1. GaNO2Zn2 (space group Cmc2_1): DD-r2SCANH with spin-orbit coupling minimum direct energy gap less the fundamental gap with the dielectric-dependent hybrid DD-r²SCANH 0.00 eV
2. BeP2Pb (space group I-42d): DD-r2SCANH with spin-orbit coupling minimum direct energy gap less the fundamental gap with the dielectric-dependent hybrid DD-r²SCANH 0.15 eV
3. chalcopyrite BeSiAs2 (space group I-42d): DD-r2SCANH with spin-orbit coupling minimum direct energy gap less the fundamental gap with the dielectric-dependent hybrid DD-r²SCANH 0.02 eV
4. Au2BaO4 (space group I4_1/a): DD-r2SCANH with spin-orbit coupling minimum direct energy gap less the fundamental gap with the dielectric-dependent hybrid DD-r²SCANH 0.00 eV